DFT results

According to r2SCAN meta-GGA, LaPd2In2 (space group No. 11) has a formation energy relative to the convex hull of 28 meV per atom, a cohesion energy of 4.16 eV per atom, a D(E_F) of 0.51 per eV per atom, a γ_bare of 6.05 mJ/(mol K²) and a mass per unit volume of 8.40 g/cm3. At the r2SCAN meta-GGA level, tetragonal yttrium digermanate (Y2Ge2O7) shows a heat capacity at 50 K and constant volume of 30 J/(mol K), a heat capacity at 100 K and constant volume of 88 J/(mol K), a heat capacity at 200 K and constant volume of 164 J/(mol K), a heat capacity at 298 K and constant volume of 205 J/(mol K), a heat capacity at 600 K and constant volume of 251 J/(mol K) and a heat capacity at 1000 K and constant volume of 265 J/(mol K). At the PBEsol+DMFT level, Ru6CoNi3 (space group No. 99) (-3.6% isotropic strain within the (001) plane) shows a Sommerfeld parameter γ of 45.43 mJ/(mol K²). According to r2SCAN meta-GGA, Nb4InC2Se (space group P-6m2) has a formation energy relative to the convex hull of 43 meV per atom, a cohesion energy of 6.37 eV per atom, a D(E_F) of 0.37 per eV per atom, a γ_bare of 7.04 mJ/(mol K²) and a mass per unit volume of 8.00 g/cm3. At the r2SCAN+rVV10 level, As2Te2Se (space group No. 166) shows a vibrational entropy S_vib at T = 50 K of 40.0 J/(mol K), a vibrational entropy S_vib at T = 100 K of 98.0 J/(mol K), a vibrational entropy S_vib at T = 200 K of 175.0 J/(mol K), a vibrational entropy S_vib at T = 298 K of 223.0 J/(mol K), a vibrational entropy S_vib at T = 600 K of 309.0 J/(mol K) and a vibrational entropy S_vib at T = 1000 K of 372.5 J/(mol K). At the r2SCAN meta-GGA level, Mn3CoP4 (space group Pm) shows a formation energy relative to the convex hull of 25 meV per atom, a cohesion energy of 4.04 eV per atom, a D(E_F) of 0.23 per eV per atom, a γ_bare of 4.40 mJ/(mol K²) and a mass per unit volume of 5.97 g/cm3. According to PET-OMat, harmonic, at constant volume, on a structure that the potential relaxed and DFT didn't, BiCo2GaO5 (space group Pca21) has a MLIP harmonic C_V(298 K) of 183.6 J/(mol K). According to r2SCAN meta-GGA, La2MgRu2 (space group No. 15) has a formation energy relative to the convex hull of 27 meV per atom, a cohesion energy of 4.65 eV per atom, a D(E_F) of 0.25 per eV per atom, a γ_bare of 2.95 mJ/(mol K²) and a mass per unit volume of 7.18 g/cm3. According to r2SCAN+rVV10, Sr2BiAs2 (space group No. 127) has a formation energy relative to the convex hull of 61 meV per atom, a cohesion energy of 3.49 eV per atom, a D(E_F) of 0.54 per eV per atom, a γ_bare of 6.40 mJ/(mol K²), a mass per unit volume of 6.25 g/cm3 and a formation enthalpy with spin-orbit coupling of -0.964 eV per atom. At the r2SCAN+rVV10 level, EuPSe3 (space group No. 14) shows a vibrational entropy S_vib at T = 50 K of 31.0 J/(mol K), a vibrational entropy S_vib at T = 100 K of 78.0 J/(mol K), a vibrational entropy S_vib at T = 200 K of 144.0 J/(mol K), a vibrational entropy S_vib at T = 298 K of 188.5 J/(mol K), a vibrational entropy S_vib at T = 600 K of 271.5 J/(mol K) and a vibrational entropy S_vib at T = 1000 K of 334.5 J/(mol K). According to r2SCAN meta-GGA, Cu3AsSeS3 (space group Cm) has a vibrational entropy S_vib at T = 50 K of 32.0 J/(mol K), a vibrational entropy S_vib at T = 100 K of 92.0 J/(mol K), a vibrational entropy S_vib at T = 200 K of 193.6 J/(mol K), a vibrational entropy S_vib at T = 298 K of 264.8 J/(mol K), a vibrational entropy S_vib at T = 600 K of 398.4 J/(mol K) and a vibrational entropy S_vib at T = 1000 K of 499.2 J/(mol K). At the r2SCAN meta-GGA level, CaMgZnIn (space group No. 216) shows a formation energy relative to the convex hull of 80 meV per atom, a cohesion energy of 2.21 eV per atom, a D(E_F) of 0.26 per eV per atom, a γ_bare of 2.48 mJ/(mol K²) and a mass per unit volume of 4.48 g/cm3. At the r2SCAN+U level, Sr2YMn3O8 (space group No. 123) shows a heat capacity at 50 K and constant volume of 43 J/(mol K), a heat capacity at 100 K and constant volume of 125 J/(mol K), a heat capacity at 200 K and constant volume of 237 J/(mol K), a heat capacity at 298 K and constant volume of 287 J/(mol K), a heat capacity at 600 K and constant volume of 332 J/(mol K) and a heat capacity at 1000 K and constant volume of 343 J/(mol K). At the r2SCAN meta-GGA level, Ni7Pt4 (space group No. 2) shows a formation energy relative to the convex hull of 31 meV per atom, a cohesion energy of 5.10 eV per atom, a D(E_F) of 0.93 per eV per atom, a γ_bare of 24.0 mJ/(mol K²), a mass per unit volume of 14.3 g/cm3 and a formation enthalpy with spin-orbit coupling of -0.075 eV per atom. According to r2SCAN meta-GGA, ScMgIr2 (space group No. 123) has a formation energy relative to the convex hull of 11 meV per atom, a cohesion energy of 5.76 eV per atom, a D(E_F) of 0.32 per eV per atom, a γ_bare of 3.04 mJ/(mol K²), a mass per unit volume of 12.06 g/cm3 and a formation enthalpy with spin-orbit coupling of -0.737 eV per atom. At the r2SCAN meta-GGA level, La3Co2Zn2 (space group No. 12) shows a formation energy relative to the convex hull of 45 meV per atom, a cohesion energy of 3.62 eV per atom, a D(E_F) of 0.64 per eV per atom, a γ_bare of 10.57 mJ/(mol K²) and a mass per unit volume of 6.56 g/cm3. According to r2SCAN meta-GGA, Y2Si (space group No. 62) has a formation energy relative to the convex hull of 55 meV per atom, a cohesion energy of 4.94 eV per atom, a D(E_F) of 0.37 per eV per atom, a γ_bare of 2.64 mJ/(mol K²) and a mass per unit volume of 4.46 g/cm3. At the PBEsol+DMFT level, Hf2VZn(110) (space group No. 123) (6.9-Å-thick slab) shows a Sommerfeld parameter γ of 25.260 mJ/(mol K²). At the r2SCAN meta-GGA level, Ca3Al3N5 (space group No. 2) shows a vibrational entropy S_vib at T = 50 K of 8 J/(mol K), a vibrational entropy S_vib at T = 100 K of 36 J/(mol K), a vibrational entropy S_vib at T = 200 K of 111 J/(mol K), a vibrational entropy S_vib at T = 298 K of 180 J/(mol K), a vibrational entropy S_vib at T = 600 K of 339 J/(mol K) and a vibrational entropy S_vib at T = 1000 K of 471 J/(mol K). At the r2SCAN meta-GGA level, xenotime-type lutetium orthoarsenate (LuAsO4) shows a heat capacity at 50 K and constant volume of 18.0 J/(mol K), a heat capacity at 100 K and constant volume of 49.8 J/(mol K), a heat capacity at 200 K and constant volume of 88.8 J/(mol K), a heat capacity at 298 K and constant volume of 109.8 J/(mol K), a heat capacity at 600 K and constant volume of 135.6 J/(mol K) and a heat capacity at 1000 K and constant volume of 144.0 J/(mol K). At the PBEsol+DMFT level, TaCoAl2(110) (space group No. 123) (6.0-Å-thick slab) shows a Sommerfeld parameter γ of 16.180 mJ/(mol K²). At the r2SCAN meta-GGA level, TaMnCoIr (space group No. 47) shows a formation energy relative to the convex hull of 63 meV per atom, a cohesion energy of 6.14 eV per atom, a D(E_F) of 0.44 per eV per atom, a γ_bare of 4.12 mJ/(mol K²), a mass per unit volume of 13.97 g/cm3 and a formation enthalpy with spin-orbit coupling of -0.385 eV per atom. At the r2SCAN meta-GGA level, Sr3RhTiO7 (space group No. 107) shows a formation energy relative to the convex hull of 13 meV per atom, a cohesion energy of 5.67 eV per atom, a D(E_F) of 0.18 per eV per atom, a γ_bare of 5.0 mJ/(mol K²) and a mass per unit volume of 5.61 g/cm3. At the r2SCAN, harmonic level, ZrGeSb (space group No. 129) shows a band-edge frequency ratio f_upper/f_lower of the first phononic bandgap calculated with r2SCAN (1 if no gap exists) of 1, a zero-point energy E_ZP from r2SCAN phonons of 27.9 meV per atom and a vibrational entropy S_vib at 298 K (r2SCAN) of 104.1 J/(mol K).